Simulation summary

With r2SCAN meta-GGA, we obtain for NaZnSc(SO4)3 in R3c, #161 an in-plane electron effective mass m*ab of 40 mₑ and an electron effective mass along c of 38 mₑ.